First-principles data

Ni₅MnSi (space group P4/mmm); r2SCAN; DOS at the Fermi level: 0.77 per eV per atom